Simulation summary

Q: What does r2SCAN meta-GGA give for RbKSb2O4 (C2)?
A: The energy above hull is 5 meV/atom, the cohesive energy is 3.89 eV/atom, the density is 4.46 g/cm³ and the formation energy with spin-orbit coupling is -1.631 eV/atom.

Q: What does r2SCAN meta-GGA give for beta-As2BaZn2 (I4/mmm, #139)?
A: The reflectance (450 nm) is 45 %, the reflectance (550 nm) is 40 %, the reflectance (633 nm) is 37 % and the reflectance (650 nm) is 36 %.

Q: What does r2SCAN meta-GGA give for Cu6Zn8Si (R-3)?
A: The resistivity times mean free path along worst axis is 16.5 ×10⁻¹⁶ Ω m².

Q: What does r2SCAN meta-GGA give for GeKNaO3 (Pna2_1, #33) (remark: without LO-TO splitting)?
A: The top optical phonon is 850 cm⁻¹.

Q: What does r2SCAN meta-GGA give for NiRuTi4 (P4/mmm, #123)?
A: The unscreened plasma energy of free electrons is 4.05 eV, the least unscreened plasma energy over polarisations is 3.02 eV, the lowest plasmon is 11.52 eV, the sunlight absorbed by an opaque piece is 41 %, the daylight through a 10 nm film is 16 % and the width of hyperbolic range is 0.00 eV.

Task: estimate the HISS result for an Au substitutional on Ni in CaGa4Ni (Pmma, #51) (substituted fraction x = 1/4).
Answer: density of states within about 0.4 eV of the Fermi level 0.262 states/eV per atom

Q: What does r2SCAN meta-GGA give for Ir2AuB2 (I4/mmm)?
A: The electrons per atom (filled shells, Ir 5d) is 7.8, the band centre from the Fermi level (filled shells, Ir 5d) is -3.64 eV, the electrons per atom (filled shells, Au 5d) is 9.7, the band centre from the Fermi level (filled shells, Au 5d) is -4.35 eV, the electrons per atom (filled shells, B 2p) is 2.3 and the band centre from the Fermi level (filled shells, B 2p) is -5.90 eV.

Q: What does r2SCAN meta-GGA give for AlGeMg2 (P2_1/m, #11)?
A: The interband ε2 (0.5 eV) is 28, the interband ε2 (0.75 eV) is 33, the interband ε2 (1 eV) is 32, the interband ε2 (1.25 eV) is 34, the interband ε2 (1.5 eV) is 37 and the interband ε2 (2 eV) is 44.

Task: estimate the DFT (PBEsol) result for the Ba2Nb2O7 (1 1 0) surface (C2/m, #12) (film thickness 18.6 Å).
Answer: surface electron affinity 2.05 eV

Task: estimate the r2SCAN meta-GGA result for Hf2SnC (R3m).
Answer: nearest neighbours (Hf–C) 2.27 Å and nearest neighbours (Hf–Sn) 3.07 Å

Q: What does DFT (PBEsol) give for Sc4PdNi3 (R-3m)?
A: The volume is 15.8 Å³ per atom.

Task: estimate the GFN1-xTB (tight binding) result for CV2 (P-3m1, #164) (uniaxially strained by +2.4% along [11-20], zero transverse strain).
Answer: lowest optical phonon at the zone centre (negative if imaginary) 143.7 cm⁻¹